crystal & symmetry & theory & result \\
\hline
tetragonal CaAu5Al & I-4m2 & DFT-r2SCAN & E_hull 13 meV/atom; atomization energy per atom 3.77 eV atom⁻¹; D(EF) 0.33 per eV per atom; band-structure Sommerfeld coefficient γ_band 5.46 mJ/(mol K²); density 13.21 g cm⁻³; ΔEf with SOC -0.527 eV atom⁻¹ \\
tetragonal ScZr9Al2 & P4/mmm & DFT-r2SCAN & E_hull 39 meV/atom; atomization energy per atom 5.37 eV atom⁻¹; D(EF) 1.04 per eV per atom; band-structure Sommerfeld coefficient γ_band 29.5 mJ/(mol K²); density 5.83 g cm⁻³ \\